Calculated properties

At the r2SCAN level, Sc(H2PO4)3 in R3c shows a barrier height for polarisation switching, upper bound of 98.2 meV per atom, a polar double-well depth (upper bound) of 98.2 meV per atom, an intrinsic coercive field E_c (upper bound) of 89.3 MV/cm and an energy difference ΔE (non-polar reference minus polar structure) of 98.2 meV per atom.